DFT results

Crystal	Symmetry	Functional	Result
Tl2ThTe3	C2/m, no. 12	r²SCAN	volume of the unit cell 912.5 Å³; number of formula units Z 4; volume per atom 38.02 Å³
C5H5N3O	P-1, no. 2	r2SCAN+rVV10	unit cell volume 256.7 Å³; number of formula units Z 2
manganotapiolite (manganese(II) tantalate)	-	r2SCAN+U	volume of the conventional unit cell 212.9 Å³; number of atoms in the cell 18; volume per atom 11.83 Å³
Sr3PtAg	P2_1/c, no. 14	r²SCAN	cell volume 675.0 Å³; number of atoms in the cell 20
RuTi4Al5	P4/mmm, no. 123	HSE	volume of the conventional unit cell 156.1 Å³; number of formula units Z 1
Zn3InGaO6	R3m, no. 160	r²SCAN	unit cell volume (hexagonal axes, Z = 3) 387.4 Å³; volume per atom 11.74 Å³
TlGeSbCl6	P312, no. 149	GGA-PBEsol	cell volume V 279.6 Å³; number of atoms in the cell 9
BaCdIn3	I-4m2	PET-MAD-S 1.6 (machine-learned potential)	unit cell volume (Z = 2) 293.4 Å³
MoSiO4	C2/m, no. 12	r²SCAN	unit cell volume (24 atoms) 252.0 Å³; volume per atom 10.50 Å³
B3N3Cl6	R3, no. 146	r2SCAN+D4	unit-cell volume (hexagonal axes, Z = 3) 673.6 Å³
PtCrPaO6	P-31c, no. 163	r²SCAN	cell volume 210.4 Å³; number of atoms in the cell 18
Pd3CuAl4	R3, no. 146	r²SCAN	unit-cell volume (hexagonal axes, Z = 3) 339.4 Å³; volume per atom 14.14 Å³